Within r2SCAN+rVV10, Cs2RbHg2Br7 in I4/mmm is found to have an absolute value of the nuclear quadrupole coupling constant of rubidium of 1.61 MHz and a position of the highest-frequency peak in the rubidium NQR spectrum of 0.805 MHz. HfNiRhPt in Pmmm was studied in r2SCAN, where its absolute value of the nuclear quadrupole coupling constant of nickel equals 5.09 MHz, its position of the highest-frequency peak in the nickel NQR spectrum equals 2.62 MHz, its electric field gradient V_zz at Rh equals -6.62 ×10²¹ V/m² and its rhodium electric field gradient (EFG) asymmetry parameter equals 0.61. NbNi6Al in P4/mmm was studied in r2SCAN, where its absolute value of the nuclear quadrupole coupling constant of aluminum equals 0.188 MHz and its position of the highest-frequency peak in the aluminum NQR spectrum equals 0.057 MHz. NiCr2Te6 in P-31m was studied in r2SCAN+rVV10, where its absolute value of the nuclear quadrupole coupling constant of chromium equals 3.27 MHz, its position of the highest-frequency peak in the chromium NQR spectrum equals 1.63 MHz, its electric field gradient V_zz at Te equals 25.3 ×10²¹ V/m² and its tellurium electric field gradient (EFG) asymmetry parameter equals 0.09. Within r2SCAN, NiRuZnGa in Pmmm is found to have an absolute value of the nuclear quadrupole coupling constant of ruthenium of 22.4 MHz, a position of the highest-frequency peak in the ruthenium NQR spectrum of 6.72 MHz, an electric field gradient V_zz at Zn of 4.12 ×10²¹ V/m², a zinc electric field gradient (EFG) asymmetry parameter of 0.07, an absolute value of the nuclear quadrupole coupling constant of zinc of 12.2 MHz and a position of the highest-frequency peak in the zinc NQR spectrum of 3.64 MHz. Within r2SCAN+rVV10, KCaInCl6 in P-31c is found to have an absolute value of the nuclear quadrupole coupling constant of calcium of 0.818 MHz, a position of the highest-frequency peak in the calcium NQR spectrum of 0.175 MHz, an electric field gradient V_zz at In of -0.22 ×10²¹ V/m², an indium electric field gradient (EFG) asymmetry parameter of 0.00, an absolute value of the nuclear quadrupole coupling constant of indium of 4.02 MHz and a position of the highest-frequency peak in the indium NQR spectrum of 0.670 MHz. Within r2SCAN, La5Ru3Zn2 in I213 is found to have an absolute value of the nuclear quadrupole coupling constant of zinc of 23.9 MHz and a position of the highest-frequency peak in the zinc NQR spectrum of 7.17 MHz. CaAl2I8 in C2/m was studied in r2SCAN+rVV10, where its absolute value of the nuclear quadrupole coupling constant of aluminum equals 3.62 MHz and its position of the highest-frequency peak in the aluminum NQR spectrum equals 1.06 MHz. Within r2SCAN, CeOS in P4/nmm is found to have an absolute value of the nuclear quadrupole coupling constant of sulfur of 3.60 MHz and a position of the highest-frequency peak in the sulfur NQR spectrum of 1.80 MHz. InTiTe2 in R3m was studied in r2SCAN+rVV10, where its absolute value of the nuclear quadrupole coupling constant of titanium equals 11.4 MHz and its position of the highest-frequency peak in the titanium NQR spectrum equals 2.45 MHz. Within r2SCAN, CeZnGeH in P3m1 is found to have an absolute value of the nuclear quadrupole coupling constant of germanium of 12.9 MHz, a position of the highest-frequency peak in the germanium NQR spectrum of 2.15 MHz, an electric field gradient V_zz at H of 0.045 ×10²¹ V/m², a hydrogen electric field gradient (EFG) asymmetry parameter of 0.04, an absolute value of the nuclear quadrupole coupling constant of hydrogen of 0.0031 MHz and a position of the highest-frequency peak in the hydrogen NQR spectrum of 0.0024 MHz. Ca2MgIr2 in Immm was studied in r2SCAN, where its absolute value of the nuclear quadrupole coupling constant of magnesium equals 15.8 MHz and its position of the highest-frequency peak in the magnesium NQR spectrum equals 4.28 MHz. Within r2SCAN, Ba2CaPt4Ga3 in P-4m2 is found to have an absolute value of the nuclear quadrupole coupling constant of calcium of 3.04 MHz and a position of the highest-frequency peak in the calcium NQR spectrum of 0.651 MHz. Within r2SCAN, ScHf2Ga2 in P4/mbm is found to have an absolute value of the nuclear quadrupole coupling constant of hafnium of 763 MHz, a position of the highest-frequency peak in the hafnium NQR spectrum of 163 MHz, an electric field gradient V_zz at Ga of -2.65 ×10²¹ V/m², a gallium electric field gradient (EFG) asymmetry parameter of 0.55, an absolute value of the nuclear quadrupole coupling constant of gallium of 10.9 MHz and a position of the highest-frequency peak in the gallium NQR spectrum of 5.74 MHz. Within r2SCAN, CaMgNiGe2 in I-4m2 is found to have an absolute value of the nuclear quadrupole coupling constant of magnesium of 0.948 MHz, a position of the highest-frequency peak in the magnesium NQR spectrum of 0.284 MHz, an electric field gradient V_zz at Ni of 2.07 ×10²¹ V/m², a nickel electric field gradient (EFG) asymmetry parameter of 0.00, an absolute value of the nuclear quadrupole coupling constant of nickel of 8.10 MHz and a position of the highest-frequency peak in the nickel NQR spectrum of 4.05 MHz. Within r2SCAN+rVV10, K2Cu2ThTe4 in C2/m is found to have an absolute value of the nuclear quadrupole coupling constant of copper of 8.59 MHz, a position of the highest-frequency peak in the copper NQR spectrum of 4.45 MHz, an electric field gradient V_zz at Th of 6.01 ×10²¹ V/m², a thorium electric field gradient (EFG) asymmetry parameter of 1, an absolute value of the nuclear quadrupole coupling constant of thorium of 452 MHz and a position of the highest-frequency peak in the thorium NQR spectrum of 120 MHz. Rb2Li2CeS4 in C2/m was studied in r2SCAN+rVV10, where its absolute value of the nuclear quadrupole coupling constant of lithium equals 0.048 MHz, its position of the highest-frequency peak in the lithium NQR spectrum equals 0.026 MHz, its electric field gradient V_zz at Ce equals 9.43 ×10²¹ V/m² and its cerium electric field gradient (EFG) asymmetry parameter equals 0.05. Within r2SCAN, Mg2Ir3Ge in R-3m is found to have an absolute value of the nuclear quadrupole coupling constant of germanium of 51.2 MHz and a position of the highest-frequency peak in the germanium NQR spectrum of 8.53 MHz. Sr3Y2Ge3O12 garnet was studied in r2SCAN, where its absolute value of the nuclear quadrupole coupling constant of oxygen equals 5.95 MHz and its position of the highest-frequency peak in the oxygen NQR spectrum equals 1.78 MHz. Within r2SCAN, MgAu3Ga in Pmmn is found to have an absolute value of the nuclear quadrupole coupling constant of gallium of 35.4 MHz and a position of the highest-frequency peak in the gallium NQR spectrum of 17.9 MHz. Within r2SCAN, Sr2ScPt4Si3 in P-4m2 is found to have an absolute value of the nuclear quadrupole coupling constant of scandium of 16.4 MHz and a position of the highest-frequency peak in the scandium NQR spectrum of 3.51 MHz. BaPdZn6 in P4/mmm was studied in r2SCAN, where its absolute value of the nuclear quadrupole coupling constant of palladium equals 31.1 MHz and its position of the highest-frequency peak in the palladium NQR spectrum equals 9.33 MHz. Within r2SCAN+U+rVV10, BiMn2I8 in C2/m is found to have an absolute value of the nuclear quadrupole coupling constant of manganese of 13.6 MHz and a position of the highest-frequency peak in the manganese NQR spectrum of 3.60 MHz. V2CoRh5 in Pbam was studied in r2SCAN, where its absolute value of the nuclear quadrupole coupling constant of cobalt equals 32.1 MHz and its position of the highest-frequency peak in the cobalt NQR spectrum equals 6.85 MHz.